Zr3NiAgCuAl3 (space group P-6) was studied in PET-OMat-S (machine-learned potential), where its lowest q = 0 optical phonon frequency ν_opt (minus sign if imaginary) equals 120.0 1/cm. Within SevenNet-l3i5 (machine-learned potential), ordered Pd₃In₀.₅Al₀.₂₅Ga₀.₂₅ (space group I4/mmm) is found to have a lowest q = 0 optical phonon frequency ν_opt (minus sign if imaginary) of 31.12 1/cm. NiCdGa (space group Amm2) was studied in DFT (PBEsol), where its lowest q = 0 optical phonon frequency ν_opt (minus sign if imaginary) equals 51.48 1/cm. Si3CGe2 (space group I-4m2) was studied in r2SCAN meta-GGA (remark: doubtful: two programs disagree under PBEsol), where its lowest q = 0 optical phonon frequency ν_opt (minus sign if imaginary) equals 100.7 1/cm. NiGeO3 (space group R-3) was studied in HSEsol, where its lowest q = 0 optical phonon frequency ν_opt (minus sign if imaginary) equals 187.2 1/cm. BaRhAsO₆ (space group P312) (same cell size and shape as BaRhSbO₆) was studied in SevenNet-0+D3(BJ) (machine-learned potential), where its lowest q = 0 optical phonon frequency ν_opt (minus sign if imaginary) equals 81.57 1/cm. Within AM05, ε-Ni₃N is found to have a lowest q = 0 optical phonon frequency ν_opt (minus sign if imaginary) of 135.0 1/cm. Sc₂Se₃ (space group R3̄) was studied in r2SCAN meta-GGA, where its lowest q = 0 optical phonon frequency ν_opt (minus sign if imaginary) equals 97.65 1/cm, its mean κ_lat (T = 300 K) equals 4.271 W m⁻¹ K⁻¹, its κL perpendicular to c at 300 K equals 4.731 W m⁻¹ K⁻¹, its lattice contribution to the c-axis thermal conductivity at 300 K equals 3.351 W m⁻¹ K⁻¹ and its isotopically pure lattice thermal conductivity κ_pure at 300 K, averaged over x, y and z equals 4.330 W m⁻¹ K⁻¹. AgBS₂ (space group I4̄2d) was studied in DFT (PBEsol), where its lowest q = 0 optical phonon frequency ν_opt (minus sign if imaginary) equals 40.45 1/cm, its ⟨ε∞⟩ equals 8.063 and its zero-frequency electronic refractive index (directional average) equals 2.840. AgInTe2O8 (space group C2/m) (+1.5% biaxial strain in the (001) plane) was studied in DFT (PBEsol) (remark: doubtful: it relaxed to a cell whose proportions differ from the given one's by over 8%), where its lowest q = 0 optical phonon frequency ν_opt (minus sign if imaginary) equals 55.51 1/cm. Within Stillinger-Weber (force field), Hg3S2Se (space group P63mc) is found to have a lowest q = 0 optical phonon frequency ν_opt (minus sign if imaginary) of 24.30 1/cm. K₂LiScI₂Br₄ (space group I4/m) ((110) plane strained biaxially by -1.5%) was studied in r2SCAN meta-GGA, where its lowest q = 0 optical phonon frequency ν_opt (minus sign if imaginary) equals 14.21 1/cm, its ⟨ε∞⟩ equals 3.508 and its zero-frequency electronic refractive index (directional average) equals 1.873. Within PET-OMAD-S+D3(BJ) (machine-learned potential), GeS₂ (space group Ibam) (remark: doubtful: it relaxed to a cell whose proportions differ from the given one's by over 8%) is found to have a lowest q = 0 optical phonon frequency ν_opt (minus sign if imaginary) of 67.60 1/cm. Within HSE06 hybrid DFT, BaSiN₂ (space group I4̄2d) (ε_biax = +2.4% in the (110) plane, all other strains zero) is found to have a lowest q = 0 optical phonon frequency ν_opt (minus sign if imaginary) of 73.04 1/cm. Within r2SCAN meta-GGA, Pb3CdS2Se2 (space group R-3m) is found to have a lowest q = 0 optical phonon frequency ν_opt (minus sign if imaginary) of 37.70 1/cm. Ru₂Cu₃ (space group I4/mmm) was studied in DFT (PBEsol), where its lowest q = 0 optical phonon frequency ν_opt (minus sign if imaginary) equals 91.79 1/cm, its ρph(300 K) in the ab plane equals 15.63 uOhm cm, its phonon-induced electrical resistivity in the c direction at 300 K equals 69.89 uOhm cm, its EPC constant λ equals 0.797 and its average distance an electron travels between collisions at 300 K equals 3.255 nm. FeBiTe (space group P2₁/c) was studied in HSE06 hybrid DFT (remark: doubtful: the cells may differ in a second way, such as a distortion that only some of them made, so their differences needn't come from the stated change), where its lowest q = 0 optical phonon frequency ν_opt (minus sign if imaginary) equals 69.99 1/cm. ordered AlP₀.₈Sb₀.₂ (space group I4̄) was studied in DFT (PBEsol), where its lowest q = 0 optical phonon frequency ν_opt (minus sign if imaginary) equals 111.3 1/cm, its ⟨ε∞⟩ equals 9.310, its mean κ_lat (T = 300 K) equals 24.64 W m⁻¹ K⁻¹, its κL perpendicular to c at 300 K equals 24.91 W m⁻¹ K⁻¹, its lattice contribution to the c-axis thermal conductivity at 300 K equals 24.08 W m⁻¹ K⁻¹ and its isotopically pure lattice thermal conductivity κ_pure at 300 K, averaged over x, y and z equals 24.84 W m⁻¹ K⁻¹. Within HSE06 hybrid DFT, NiGa₂Al₆ (space group P6̄2m) is found to have a lowest q = 0 optical phonon frequency ν_opt (minus sign if imaginary) of 96.82 1/cm. ordered KNa₀.₅Li₀.₅S₀.₅Se₀.₅ (space group Pmm2) was studied in r2SCAN+D3(BJ), where its lowest q = 0 optical phonon frequency ν_opt (minus sign if imaginary) equals 84.23 1/cm, its ⟨ε∞⟩ equals 3.471 and its zero-frequency electronic refractive index (directional average) equals 1.863. Ag₃Ga (space group Pm3̄m) was studied in r2SCAN meta-GGA, where its lowest q = 0 optical phonon frequency ν_opt (minus sign if imaginary) equals 84.67 1/cm. TlLiCu₂Br₄ (space group I222) was studied in PET-OMAD-S (machine-learned potential), where its lowest q = 0 optical phonon frequency ν_opt (minus sign if imaginary) equals 15.24 1/cm. Ga2AlBSb4 (space group P3m1) was studied in DFT-LDA, where its lowest q = 0 optical phonon frequency ν_opt (minus sign if imaginary) equals 38.86 1/cm. Within DFT (PBEsol), LuZrTaO₆ (space group P4₂nm) is found to have a lowest q = 0 optical phonon frequency ν_opt (minus sign if imaginary) of 63.44 1/cm, a ⟨ε∞⟩ of 5.070, a zero-frequency electronic refractive index (directional average) of 2.252 and a refractive index difference ne − no of 0.111.